| Compound | Symmetry | Case | Theory | Remark | Result |
|---|---|---|---|---|---|
| C3Nb2Ti | C2/c | double counting: fixed, bands: pbesol, kelvin: 600 | PBEsol+DMFT at 600 K with a fixed double counting | - | DMFT magnetic-ion character of the band-edge states (lesser of the two edge values, 0 if there is no gap or a broad band defines it) 0.00 % |
| SeO2 | C2/c | - | r2SCAN+D3(BJ) | doubtful: it relaxed to a cell whose proportions differ from the given one's by over 8%; without LO-TO splitting | highest-frequency Γ mode without LO–TO splitting 761 1/cm |
| AlCuW | Fmmm | - | hybrid DFT (HSE06) | - | calculated band-gap energy 0.00 eV |
| BaSnO3 (barium stannate) | P2_1/c | - | DFT (r2SCAN) | - | elastic modulus c44 48.8 GPa; elastic modulus c55 69.1 GPa; elastic modulus c66 59.7 GPa; elastic modulus c15 -4.2 GPa; elastic modulus c25 -19.9 GPa; elastic modulus c35 1.7 GPa |
| CaMg2Rh | Pnma | - | DFT (r2SCAN) | - | unscreened plasma energy of the conduction electrons 3.79 eV; unscreened plasma energy (minimum over polarisation directions) 3.47 eV; first (lowest) plasmon energy 7.47 eV; localised surface plasmon Q factor (−ε_1/ε_2) for 633 nm light 0.49; percentage of solar radiation absorbed by an opaque slab 35 %; daylight transmission at 10 nm thickness 33 % |
| Al2TeSeAt2 | P-1 | - | r2SCAN+D3(BJ) | - | cell volume per atom 36.2 Å3/atom |
| Fe5Mo4O30Sr10W | P-1 | - | r2SCAN+U | - | elastic modulus c11 247 GPa; elastic modulus c12 133 GPa; elastic modulus c13 88.0 GPa; elastic modulus c22 251 GPa; elastic modulus c23 135 GPa; elastic modulus c33 243 GPa |
| CuGaSe3Zn | Cm | Al_Zn | r2SCAN with HSE06 band edges | - | (0/+1) defect level above the top of the valence band 1.18 eV; donor ionization energy (0/+1) 0.01 eV |
| LiRbSe2Sn | C2/m | - | r2SCAN + SOC | - | valence-band spin-splitting energy 0.00 meV; valence-band spin-splitting strength α_v 0.00 eV Å; conduction-band spin splitting 0.00 meV; CB spin-splitting coefficient α 0.00 eV Å |
| Co3TaTi4 | P4/mmm | - | optB86b-vdW | - | cell volume per atom 13.9 Å3/atom |
| AuGaIn | P4/nmm | - | DFT (r2SCAN) | - | reflectance at a wavelength of 450 nm 79 %; reflectance at a wavelength of 550 nm 70 %; reflectance at a wavelength of 633 nm 62 %; reflectance at a wavelength of 650 nm 61 % |
| CaCoF5 | C2/m | -3% biaxial strain in the (001) plane, other dimensions held | DFT (PBEsol) | doubtful: the cell isn't fully relaxed | maximum spin magnetic moment on a single atom 3.033 μB; strain energy 26.75 meV per atom; avg. in-plane stress (+ = tension) -8.553 GPa |
| amorphous Sc2O3 | - | interstitial H, mean over sites | hybrid DFT (HSE06) | this method failed its lab check; a learned potential made the glass | (0/+1) defect level above the top of the valence band 5.01 eV; donor ionization energy (0/+1) 0.48 eV; acceptor ionization energy (-1/0) 2.50 eV; (-1/0) defect level below the bottom of the conduction band 2.98 eV; (-1/+1) defect level above the top of the valence band 3.76 eV; (-1/+1) defect level below the bottom of the conduction band 1.73 eV |
| BaF7Nb | P2_1/m | - | DFT (r2SCAN) | - | maximum phonon frequency 671 1/cm; highest LO phonon frequency at Γ 671 1/cm; mean phonon frequency 279 1/cm; first-moment Debye temperature 536 K; largest frequency gap in the phonon band structure 39 1/cm; zero-point energy (ZPE) 52.0 meV per atom |
| AuSbSr2 | Fm-3m | - | r2SCAN+rVV10 and r2SCAN | - | vibrational frequency with the highest IR intensity 117 1/cm; I_IR of the strongest band 986 km/mol; sum of infrared (IR) band intensities 993 km/mol; highest polar longitudinal optical phonon frequency 145 1/cm |
| CuPtW | I4mm | - | DFT (PBEsol) | - | optical reflectivity at a wavelength of 589 nm 49.56 %; optical constant n at 589 nm 3.119; optical constant n at 193 nm 1.371; k (193 nm) 2.269 |